Simulation summary

crystal	space group	case	observed	method	remark	formation energy [eV atom⁻¹]
rhombohedral KSn2As2	R-3m	-	-	r2SCAN meta-GGA	-	-0.35
β-K2SO4-type thallous selenate	-	-	formation enthalpy -151 kcal/mol, or -0.935 eV/atom (298 K)	HSE06 hybrid DFT	-	-0.82
tetragonal KCdTl	P4/nmm	-	-	rev-vdW-DF2	-	-0.08
tetragonal YFe2Ge2	I4/mmm	treated as non-magnetic	-	r2SCAN meta-GGA	-	-0.27
RbAuBrCl2	C2/m	-	-	r2SCAN+rVV10	-	-1.15
Zr5Os4Cu	P4/nmm	-	-	r2SCAN meta-GGA	-	-0.53
Cr3SbS6	R3	-	-	r2SCAN meta-GGA	-	-0.77
rhombohedral TlIrS2	R-3m	-	-	r2SCAN+rVV10	-	-0.44
monoclinic Rb2N2O3SeS2	Pm	-	-	DFT-LDA	doubtful: it includes the strain energy of another functional's geometry	-0.65
trigonal TaSiC2	P3m1	-	-	DFT (PBE)	doubtful: it includes the strain energy of another functional's geometry	-0.02
orthorhombic BiI3 (bismuth(III) iodide)	Cmcm	-	BiI3 (R-3): formation enthalpy -150.6 kJ/mol (298 K)	r2SCAN+D4	-	-0.45
monoclinic La2NiVO6	P2_1/c	-	-	r2SCAN+U	-	-3.00
Ni3Ga2Al	P6/mmm	-	-	r2SCAN meta-GGA	-	-0.43
trigonal YInTeO6	P321	-	-	r2SCAN meta-GGA	-	-2.20
RuIrAgCu	P3m1	-	-	r2SCAN meta-GGA	-	0.19
rhombohedral RbHIBr	R3m	-	-	r2SCANh	-	-0.99